r2SCAN predicts that a (110)-oriented surface of cubic VCrMnAl [F-43m, No. 216] (VCrMnAl-terminated, with VCrMnAl beneath) has a m_loc of the uppermost V sites of 1.96 μ_B, a m_loc of the uppermost Cr sites of 3.17 μ_B and a m_loc of the uppermost Mn sites of 3.52 μ_B.
r2SCAN+U gives the (0001) surface of ScTiO3 [R-3] (ending in Sc over 3 O) a m_loc of the uppermost Ti sites of 0.52 μ_B.
r2SCAN gives a (110)-oriented surface of antiperovskite Mn3NiN (terminated by a half-occupied layer of Mn, with MnNiN beneath) a m_loc of the uppermost Mn sites of 3.77 μ_B and a m_loc of the uppermost Ni sites of 0.27 μ_B.
r2SCAN predicts that a (001)-oriented surface of monoclinic Na2CuV2O4F6·2H2O [P21/c, No. 14] (H-terminated, with H and O beneath) has a m_loc of the uppermost Cu sites of 0.70 μ_B.
r2SCAN predicts that the (01-12) surface of GdNi3 [R-3m] (ending in 3 Ni over Gd) has a m_loc of the uppermost Ni sites of 0.48 μ_B and a m_loc of the uppermost Gd sites of 7.21 μ_B.
r2SCAN gives a (100)-oriented surface of tetragonal EuPd2Sb2 [P4/nmm, No. 129] (EuPd2Sb2-terminated, with EuPd2Sb2 beneath) a m_loc of the uppermost Eu sites of 6.89 μ_B.
r2SCAN predicts that a (001)-oriented surface of monoclinic MgTi5O10 [P21/m, No. 11] (terminated by 2 O, with MgO beneath) has a m_loc of the uppermost Ti sites of 0.21 μ_B.
r2SCAN predicts that a (110)-oriented surface of cubic Ru2MnGe [Fm-3m, No. 225] (Ru2MnGe-terminated, with Ru2MnGe beneath) has a m_loc of the uppermost Mn sites of 3.82 μ_B.
r2SCAN predicts that a (114)-oriented surface of tetragonal GdBi2O4Cl [P4/mmm, No. 123] (BiO2-terminated, with GdCl beneath) has a m_loc of the uppermost Gd sites of 6.83 μ_B.
r2SCAN gives a (100)-oriented surface of orthorhombic AlIrO4 [Cmmm, No. 65] (O-terminated, with AlIrO2 beneath) a m_loc of the uppermost Ir sites of 0.46 μ_B.
r2SCAN+U gives a (001)-oriented surface of orthorhombic SrCo(AsO4)(OH) [P212121, No. 19] (CoH-terminated, with 3 O beneath) a m_loc of the uppermost Co sites of 2.44 μ_B.
r2SCAN predicts that the (201) surface of Ta2FeB2 [P4/mbm] (ending in B over Ta) has a m_loc of the uppermost Fe sites of 2.23 μ_B.
r2SCAN gives a (110)-oriented surface of orthorhombic CuIrO4 [Cmmm, No. 65] (terminated by a half-occupied layer of Cu, with O beneath) a m_loc of the uppermost Cu sites of 0.15 μ_B and a m_loc of the uppermost Ir sites of 0.14 μ_B.
r2SCAN predicts that a (10-10)-oriented surface of rhombohedral Mn2InCr3Se8 [R-3m, No. 166] (terminated by a half-occupied layer of Cr2Se4, with Se beneath) has a m_loc of the uppermost Cr sites of 2.78 μ_B and a m_loc of the uppermost Mn sites of 4.13 μ_B.
r2SCAN gives the (010) surface of Zr3Co [Cmcm] (ending in Zr over 2 Zr) a m_loc of the uppermost Co sites of 0.13 μ_B.
r2SCAN+rVV10 gives the (10-1) surface of KGdGeS4 [P21] (ending in Gd over S) a m_loc of the uppermost Gd sites of 6.95 μ_B.